{"compound": "tetragonal Ta4W", "space_group": "I4/m", "method": "PBEsol", "volume of the conventional unit cell (10 atoms) [Å³]": 172.2}
{"compound": "hexagonal Ni3InSn2", "space_group": "P6/mmm", "method": "r2SCAN", "volume of the conventional unit cell (Z = 1) [Å³]": 102.3}
{"compound": "triclinic YIn2Ga9N12", "space_group": "P1", "method": "PBE", "volume of the conventional unit cell (Z = 1) [Å³]": 310.6}
{"compound": "monoclinic SrLaAgSe3", "space_group": "P21/m", "method": "PBEsol", "volume of the conventional unit cell [Å³]": 319.8, "number of atoms in the cell": 12}
{"compound": "Fe2O3", "space_group": "C2/c", "method": "r2SCAN+U", "volume of the conventional unit cell (80 atoms) [Å³]": 874.4}
{"compound": "orthorhombic WMoIr2Ru4", "space_group": "Amm2", "method": "PBEsol", "volume of the conventional unit cell [Å³]": 223.0, "number of atoms in the cell": 16}
{"compound": "orthorhombic SnSrHf2O6", "space_group": "Pmm2", "method": "MACE-MPA-0 (machine-learned potential)", "volume of the conventional unit cell (Z = 1) [Å³]": 144.8}
{"compound": "Rh4Cu", "space_group": "I4/m", "method": "HSE06", "volume of the conventional unit cell [Å³]": 132.2, "number of formula units Z": 2}
{"compound": "Eu2Pd3", "space_group": "Immm", "method": "r2SCAN", "volume of the conventional unit cell [Å³]": 221.0, "number of formula units Z": 2}
{"compound": "hexagonal WMoSi2", "space_group": "P-6m2", "method": "PET-OMAD-S (machine-learned potential)", "volume of the conventional unit cell [Å³]": 58.06, "number of formula units Z": 1}
{"compound": "trigonal Mg4CdZnO6", "space_group": "P-3m1", "method": "PBEsol", "volume of the conventional unit cell [Å³]": 120.1, "number of formula units Z": 1, "volume per atom [Å³]": 10.01}
{"compound": "trigonal CoCu", "space_group": "P-3m1", "method": "EAM (force field)", "volume of the conventional unit cell [Å³]": 68.95, "number of atoms in the cell": 6}
{"compound": "CdMnS2", "space_group": "I-42d", "method": "PBE", "volume of the conventional unit cell (16 atoms) [Å³]": 373.5, "volume per atom [Å³]": 23.34}
{"compound": "orthorhombic Sc3BN4", "space_group": "Imm2", "method": "PET-OMat-S (machine-learned potential)", "volume of the conventional unit cell [Å³]": 200.1, "number of atoms in the cell": 16}
{"compound": "tetragonal Y2PdAu3", "space_group": "P4mm", "method": "LDA", "volume of the conventional unit cell (Z = 1) [Å³]": 115.2}
{"compound": "trigonal W3MoS7Se", "space_group": "P3m1", "method": "MACE-MPA-0+D3(BJ) (machine-learned potential)", "volume of the conventional unit cell [Å³]": 218.0, "number of atoms in the cell": 12}
{"compound": "AgGaTe2", "space_group": "I-42d", "method": "PET-OMAD-S (machine-learned potential)", "volume of the conventional unit cell [Å³]": 480.1, "number of atoms in the cell": 16}
{"compound": "Be3Zn2SeTe4", "space_group": "R3m", "method": "HSE06", "volume of the conventional unit cell (hexagonal axes, Z = 3) [Å³]": 713.3, "volume per atom [Å³]": 23.78}
{"compound": "monoclinic niobium dioxide", "space_group": "C2/m", "method": "PBEsol", "volume of the conventional unit cell (24 atoms) [Å³]": 319.9}
{"compound": "rhombohedral Al4Zr2C5", "space_group": "R-3m", "method": "r2SCAN", "volume of the conventional unit cell (hexagonal axes) [Å³]": 396.3, "number of atoms in the cell": 33, "volume per atom [Å³]": 12.01}
{"compound": "Z phase (TaCrN)", "method": "r2SCAN", "volume of the conventional unit cell (Z = 2) [Å³]": 66.29, "volume per atom [Å³]": 11.05}
{"compound": "monoclinic Au4AgIn", "space_group": "C2/m", "method": "HSE06", "volume of the conventional unit cell [Å³]": 217.9, "number of atoms in the cell": 12}
{"compound": "NaPtGa2", "space_group": "Pnma", "method": "r2SCAN+rVV10", "volume of the conventional unit cell [Å³]": 573.8, "number of atoms in the cell": 32, "volume per atom [Å³]": 17.93}
{"compound": "NiAs-type scandium monotelluride", "method": "MS0", "volume of the conventional unit cell (4 atoms) [Å³]": 102.7, "volume per atom [Å³]": 25.67}